HSE06 with r2SCAN's spin-orbit shift gives InOCl on ZrNI (remark: unreliable, as it has next to no gap) a calculated band gap of ZrNI of 1.17 eV and a calculated band gap of InOCl of 4.25 eV. HSE06 with r2SCAN's spin-orbit shift predicts that a vertical MgAl2S4/Sb2Te3 heterostructure of monolayers has a calculated band gap of Sb2Te3 of 0.718 eV and a calculated band gap of MgAl2S4 of 3.018 eV. HSE06 with r2SCAN's spin-orbit shift gives a vertical WTe2/WS2 heterostructure of monolayers a calculated band gap of WS2 of 2.04 eV and a calculated band gap of WTe2 of 1.14 eV. HSE06 with r2SCAN's spin-orbit shift predicts that PtTeSe on MoO3 (remark: unreliable, as it has next to no gap) has a calculated band gap of MoO3 of 3.04 eV and a calculated band gap of PtTeSe of 1.13 eV. HSE06 with r2SCAN's spin-orbit shift predicts that a vertical Mo0.5W0.5Se2/WSe2 heterostructure of monolayers has a calculated band gap of WSe2 of 1.720 eV and a calculated band gap of Mo0.5W0.5Se2 of 1.759 eV. HSE06 with r2SCAN's spin-orbit shift gives a vertical HfSe2/phosphorene heterostructure of monolayers a calculated band gap of phosphorene of 1.55 eV and a calculated band gap of HfSe2 of 1.13 eV. HSE06 with r2SCAN's spin-orbit shift predicts that a vertical MgBr2/MoSi2N4 heterostructure of monolayers has a calculated band gap of MoSi2N4 of 2.40 eV and a calculated band gap of MgBr2 of 5.90 eV. HSE06 with r2SCAN's spin-orbit shift predicts that PtSTe on Mo0.5W0.5Se2 has a calculated band gap of Mo0.5W0.5Se2 of 1.76 eV and a calculated band gap of PtSTe of 1.23 eV. HSE06 with r2SCAN's spin-orbit shift predicts that a vertical PdSe2/PtS2 heterostructure of monolayers has a calculated band gap of PtS2 of 2.621 eV and a calculated band gap of PdSe2 of 2.252 eV.